DFT results

cubic boron nitride, -0.5% biaxial strain in the (001) plane | PBEsol on HSE06 bands + SOC (remark: doubtful) | out-of-plane hole mobility at 300 K (normal to the strain plane): 425.4 cm² V⁻¹ s⁻¹; vs lab value: BN (cubic, F-43m): hole mobility 500 cm²/(V s) (5e+18 carriers per cm³, Hall mobility, p-type)